{"formula": "Ba2TiTa2O6(BO3)2", "sg": "R-3", "xc": "r2SCANh", "cell volume V (hexagonal axes, Z = 3) [Å³]": 763.2}